Computed values

r2SCAN+rVV10 gives Mo3BaTe3 [P63/m] a conventional cell volume of 363.2 Å³, a number of formula units Z of 2 and a volume per atom of 25.94 Å³. r2SCAN meta-GGA predicts that CdCoTb4 [F-43m] has a cell volume (Z = 16) of 2404 Å³ and a volume per atom of 25.04 Å³. r2SCAN+U gives CaTiP2O6 [P21] a volume of the unit cell of 1069 Å³, a number of formula units Z of 8 and a volume per atom of 13.36 Å³. r2SCAN+U+rVV10 gives VO3H3 [Cc] a volume of the unit cell (Z = 4) of 206.9 Å³. r2SCAN meta-GGA gives AlGaO3 [Pm-3m] a volume of the unit cell of 47.59 Å³, a number of atoms in the cell of 5 and a volume per atom of 9.518 Å³. r2SCAN+U predicts that Ir2MnO5 [P42/mnm] has a cell volume V (Z = 4) of 363.5 Å³. DFT (PBE) gives cubic strontium zirconate [Pm-3m] a unit cell volume of 72.64 Å³ and a number of formula units Z of 1. DFT (PBE) gives PtLi [P-6m2] a unit-cell volume of 28.12 Å³ and a number of atoms in the cell of 2. SCAN+rVV10 predicts that CuCdTeF [P4/nmm] has a volume of the conventional unit cell of 141.9 Å³ and a number of atoms in the cell of 8. GFN1-xTB (tight binding) gives SnGe6C [Cm] a unit cell volume (Z = 2) of 348.0 Å³. r2SCAN meta-GGA predicts that diamond cubic silicon has a unit cell volume of 161.0 Å³ and a number of atoms in the cell of 8. PET-OMat-S (machine-learned potential) predicts that Zr2MnZn [P4/mmm] has a volume of the unit cell (Z = 1) of 69.41 Å³ and a volume per atom of 17.35 Å³. r2SCAN+rVV10 predicts that CoK2Br4 [P21/m] has a unit cell volume (14 atoms) of 444.5 Å³ and a volume per atom of 31.75 Å³. DFT (PBEsol) predicts that TiSiO4 [F-43m] has a unit cell volume (Z = 4) of 493.8 Å³ and a volume per atom of 20.57 Å³. SevenNet-l3i5 (machine-learned potential) gives B3 aluminum antimonide a volume of the unit cell of 242.6 Å³ and a number of formula units Z of 4. PET-OMat-S (machine-learned potential) predicts that Pb7SSe5Te [R3m] has a unit cell volume (hexagonal axes) of 1274 Å³, a number of formula units Z of 3 and a volume per atom of 30.32 Å³. r2SCAN meta-GGA predicts that NiCoSi4 [R-3m] has a cell volume (hexagonal axes) of 227.5 Å³ and a number of atoms in the cell of 18. r2SCAN meta-GGA predicts that AlZnK2F7 [Imma] has a unit cell volume of 594.9 Å³, a number of formula units Z of 4 and a volume per atom of 13.52 Å³. MS-PBEl gives Ru2PtGa3 [P4/mmm] a volume of the unit cell of 82.96 Å³ and a number of formula units Z of 1. revPBE gives fcc zinc a conventional cell volume (4 atoms) of 62.18 Å³ and a volume per atom of 15.55 Å³. SevenNet-0 (machine-learned potential) gives Ga3Zr [I4/mmm] a unit cell volume (8 atoms) of 140.9 Å³. r2SCAN+rVV10 predicts that Zn3Se2S [Cc] has a cell volume V (24 atoms) of 512.4 Å³. PET-OMAD-S (machine-learned potential) gives GaAlZnLaGe [P4mm] a volume of the conventional unit cell (Z = 4) of 389.4 Å³ and a volume per atom of 19.47 Å³. r2SCAN meta-GGA gives Cu4MoTi3 [R-3m] a unit cell volume (hexagonal axes, 24 atoms) of 337.6 Å³ and a volume per atom of 14.07 Å³.